compound  symmetry  system  functional  mean NN distance [angstrom]  separation of the film's two opposite outermost atomic planes [angstrom]  minimum nearest-neighbour distance [angstrom]
orthorhombic FePd3Cu  Cmcm  (001) surface plane, 5.8 Å slab  DFT-PBEsol  2.544  3.889  2.510